First-principles data

With PET-MAD-S 1.6 (machine-learned potential), we obtain for PbSnPd4 in Pmn2_1 a formation enthalpy of -0.4 eV atom⁻¹.
Calculations on Ni2Co2Ru in R-3m (+1.6% biaxial strain in (0001), no Poisson relaxation) with PBEsol yield a N(E) within ~0.2 eV of EF of 1.257 states/eV per atom, a spin polarization near the Fermi level of -36.51 %, a maximum local spin moment of 1.742 Bohr magnetons, a strain energy of 10.46 meV atom⁻¹ and a half-trace of the in-plane stress tensor (compression negative) of 8.933 GPa.
Calculations on strontium metavanadate (SrV2O6) in Pnma with r2SCAN yield a shear modulus of 45 GPa and a modulus of elasticity of 116 GPa.
With r2SCAN+rVV10, we obtain for NbS2Br2 in C2/m a u_rms(Nb) along a at 298 K of 0.089 Å, an RMS atomic displacement (Nb, b axis, 298 K) of 0.076 Å, an rms displacement of Nb along c at 298 K of 0.108 Å, a u_rms(S) along a at 298 K of 0.116 Å, an RMS atomic displacement (S, b axis, 298 K) of 0.104 Å and an rms displacement of S along c at 298 K of 0.134 Å.
With r2SCAN+rVV10, we obtain for Ni (111) on a HfO2 (001) (tetragonal zirconia type) substrate (remark: this method failed a lab check: a work of adhesion's change between two substrates) a W_sep of 1.40 J/m^2, a work of adhesion (capped at twice the metal surface energy) of 1.40 J/m^2 and a contact angle θ of 116 deg.
With Boltzmann equation in the hybrid HSE06, we obtain for GaAl3P4 in P3m1 (temperature: 300, grain: 20) an average κL at 300 K (HSE06, BTE) of 55.95 W m-1 K-1, a phonon thermal conductivity κph in the direction where it is lowest, from the Boltzmann equation with HSE06 at 300 K of 38.31 W m-1 K-1, a ratio of κL along the most conductive direction to that along the least conductive at 300 K (Boltzmann transport, HSE06) of 1.69, an average phonon linewidth as a percentage of frequency at 300 K from a BTE calculation at the HSE06 level of 0.42 %, a relative coherence contribution to the lattice thermal conductivity at 300 K (BTE, HSE06) of 0.14 % and an orientation-averaged phonon thermal conductivity at 300 K for a crystallite size of 20 nm, calculated with the HSE06 hybrid functional of 8 W m-1 K-1.
With r2SCAN with HSE06 band edges, we obtain for a vacant O site in zirconium dioxide (ZrO2) in Pca2_1 (4a position with (x, y, z) = (0.13, 0.43, 0.36)) (remark: further charges may be stable) a zero-phonon energy for hole capture at a centre of charge +1 of 3.60 eV, a lattice relaxation energy for hole capture by the +1 charge state of 0.95 eV, an average phonon energy for hole capture in charge state +1 of 53 meV, a lower-bound Huang-Rhys factor for capture of a hole by the defect with charge +1 of 17.9, a ΔEb (classical, nonradiative hole capture, q = +1) of 1.83 eV and a PL peak position for radiative hole capture by the +1 charge state of 2.64 eV.
With r2SCAN+U, we obtain for inverse spinel nickel cobaltite in Imma a 44 component of the elastic stiffness tensor in Voigt notation of 85.6 GPa, a 55 component of the elastic stiffness tensor in Voigt notation of 108 GPa and a 66 component of the elastic stiffness tensor in Voigt notation of 55.0 GPa.
With r2SCAN, we obtain for In3NiY4 in P4/mmm an electric field gradient Vzz at Ni of 0.32 ×10²¹ V/m², an EFG asymmetry parameter η at the Ni site of 0.00, a Ni quadrupolar coupling constant CQ (absolute value) of 1.27 MHz and a frequency of the uppermost Ni NQR line of 0.635 MHz.
With r2SCAN+SOC, we obtain for TaTi7C4 in R3m a formation enthalpy of -0.8 eV atom⁻¹.
Calculations on Ti2PdS6 in P-1 with r2SCAN+rVV10 yield a calculated minimum direct energy gap of 0.61 eV.
With r2SCAN + spin-orbit coupling, we obtain for gadolinium metaborate (GdB3O6) in C2/c a spin contribution to the magnetization of 0.83 T.
Calculations on ThCaRb2O4 in P2/m with DD-r2SCANH+SOC yield a calculated min. direct gap of 5.991 eV.
Calculations on SrTiGeO5 in C2/c with r2SCAN (remark: has imaginary modes) yield an electronic dielectric constant of 4.32, an index of refraction of 2.08, a refractive index anisotropy (Δn) of 0.218, a sub-bandgap reflectance of 0.123, an electronic contribution to the polarizability of 12.8 Å³ per formula unit and a maximum polar LO phonon wavenumber of 838 cm⁻¹.
With r2SCAN, we obtain for Pd2La2Ge in Immm (remark: doubtful) a ħω_p (directional average) of 2.459 eV.
Calculations on MoZrN2 in Pnma with r2SCAN yield a net magnetization of 0.0 μB/atom.
With r2SCAN with HSE06 band edges, we obtain for N on O's site in Pb3ZrTi2O9 in Cm (site 4b at 0.2 0.25 -0.03, in the growth that favours it most) a formation energy (charge +3, Fermi level at VBM) of 1.20 eV, a formation energy (charge +2, Fermi level at VBM) of 1.59 eV, a formation energy (charge +1, Fermi level at VBM) of 2.85 eV, a formation energy (charge 0, Fermi level at VBM) of 3.48 eV and a formation energy (charge -1, Fermi level at VBM) of 4.21 eV.
Calculations on Zn2ScGe2 in Cmcm with r2SCAN yield a Zn–Ge nearest-neighbor distance of 2.62 Å, a shortest Ge–Ge distance of 2.74 Å and a Sc–Ge nearest-neighbor distance of 2.81 Å.
With r2SCAN, we obtain for FeZn7 in Fm-3m a 11 component of the elastic stiffness tensor in Voigt notation of 137 GPa, a 12 component of the elastic stiffness tensor in Voigt notation of 84.0 GPa and a 44 component of the elastic stiffness tensor in Voigt notation of 50.8 GPa.
Calculations on Hg2Th in P6_3/mmc with r2SCAN yield a σ_abs/V for a small spherical nanoparticle in water at λ = 400–700 nm of 16 μm²/μm³ and a σ_abs/V for a small spherical nanoparticle in water at λ = 700–1350 nm of 2.8 μm²/μm³.
Calculations on Sc2MgN in P63/mmc with r2SCAN yield a shear modulus of 39.1 GPa, a modulus of elasticity of 101 GPa, a Poisson ratio (ν) of 0.29, a crystallographic density Dx of 2.99 g/cc, a K of 78.4 GPa and a universal elastic anisotropy (AU) of 3.9.
With r2SCAN, we obtain for PdY5Se4 in C2/m a n(Y 4d) per atom summed over filled states of 2.1, a n(Pd 4d) per atom summed over filled states of 9.2, a mean energy of the filled palladium 4d states measured from the Fermi level of -3.62 eV, a n(Se 4p) per atom summed over filled states of 4.6 and a mean energy of the filled selenium 4p states measured from the Fermi level of -4.92 eV.
With r2SCAN, we obtain for Pt2ThAc in R-3m a calculated band gap of 0.0 eV.
With r2SCAN+rVV10, we obtain for a (010)-oriented surface of InCu6Ge in Pmm2 a specific surface energy of 1.5 J/m^2.